Calculated properties

Compound	Space group	Method	Remark	Result
trigonal NiCuSn3	P3m1	PET-OMat-S (machine-learned potential)	-	cell volume 103.2 Å³; number of formula units Z 1
monoclinic AgGaOS	P21/c	r2SCAN	-	cell volume (16 atoms) 293.8 Å³
A-type Lu2O3	-	MACE-MPA-0 (machine-learned potential)	-	volume of the unit cell (Z = 1) 63.48 Å³; volume per atom 12.70 Å³
tetragonal FeIrCu2	P4mm	HSE06	not the ground state	cell volume 51.65 Å³; number of atoms in the cell 4
rhombohedral Sc2OH4	R3m	r2SCAN	-	unit-cell volume (hexagonal axes) 173.0 Å³; number of atoms in the cell 21
cubic AuHg3	Pm-3m	PBEsol	-	cell volume V (Z = 1) 82.60 Å³
orthorhombic SrNb2O6	Amm2	r2SCAN	-	unit cell volume (Z = 2) 248.8 Å³
In2Ga3P4As	Imm2	r2SCAN	-	conventional cell volume 455.9 Å³; number of atoms in the cell 20
rhombohedral HgBe4S2Te3	R3m	r2SCAN	-	unit cell volume (hexagonal axes) 643.4 Å³; number of atoms in the cell 30
cubic Hf4Co7Ge6	Im-3m	r2SCAN	-	unit cell volume (Z = 2) 474.6 Å³; volume per atom 13.96 Å³
rhombohedral CaSc2ZrO6	R3	PBEsol	-	cell volume V (hexagonal axes) 369.6 Å³; number of formula units Z 3
triclinic Li2Hf3O7	P-1	HSE06	-	conventional cell volume 142.0 Å³; number of formula units Z 1; volume per atom 11.83 Å³
hexagonal HfGe2	P6222	rev-vdW-DF2	-	unit cell volume (9 atoms) 163.9 Å³
monoclinic NaSc2LiO4	C2/m	PBE	-	cell volume 180.7 Å³; number of formula units Z 2
monoclinic ordered Pt5In2.5Ga0.5	P2/m	HSE06	-	volume of the conventional unit cell (16 atoms) 264.2 Å³
monoclinic In6BiPt3	Cm	HSE06	-	volume of the conventional unit cell (20 atoms) 481.0 Å³
AuBiPF	P3m1	PBE+D3(BJ)	-	unit cell volume 90.76 Å³; number of atoms in the cell 4; volume per atom 22.69 Å³
K2ZnSiSe4	I-4	PET-MAD-S 1.6 (machine-learned potential)	-	unit-cell volume (Z = 2) 446.8 Å³
hexagonal YHg2	P6/mmm	PET-OMat-S (machine-learned potential)	-	volume of the conventional unit cell (3 atoms) 73.94 Å³
rhombohedral V7Cr6	R-3m	MACE-MPA-0 (machine-learned potential)	-	conventional cell volume (hexagonal axes, 39 atoms) 500.4 Å³
cubic Cr3Ir	Pm-3n	r2SCAN-L	-	unit cell volume 98.40 Å³; number of atoms in the cell 8; volume per atom 12.30 Å³
SrCa2Al6C6	P-3m1	r2SCAN	-	conventional cell volume 200.1 Å³; number of formula units Z 1
diamond-cubic Ge	Fd-3m	GFN1-xTB (tight binding)	-	conventional cell volume (8 atoms) 195.1 Å³; volume per atom 24.38 Å³
CdPbSe2	R-3m	PBEsol	-	unit cell volume (hexagonal axes, 12 atoms) 303.1 Å³
monoclinic Bi2In3O8	C2/m	r2SCAN	-	cell volume 378.6 Å³; number of atoms in the cell 26
tetragonal WTa2Pt	P4/mmm	PW91	-	cell volume 67.95 Å³; number of formula units Z 1; volume per atom 16.99 Å³
orthorhombic TaWRhNi5	Amm2	r2SCAN	-	volume of the conventional unit cell (Z = 2) 196.0 Å³
cubic Nb15Fe16Sb16	I-43m	r2SCAN	-	unit cell volume 1670 Å³; number of atoms in the cell 94
tetragonal K7Mg3Os2Ta2O12F9	P4/nmm	r2SCAN+rVV10	-	conventional cell volume (70 atoms) 862.4 Å³
CaRh3Ga2	P6/mmm	r2SCAN	-	cell volume V 102.6 Å³; number of atoms in the cell 6
rhombohedral Sc3UZrS5	R3m	r2SCAN+rVV10	-	unit-cell volume (hexagonal axes) 548.1 Å³; number of formula units Z 3
trigonal HfFe5S6	P-31m	PET-OMat-S (machine-learned potential)	not the ground state	unit-cell volume 169.5 Å³; number of atoms in the cell 12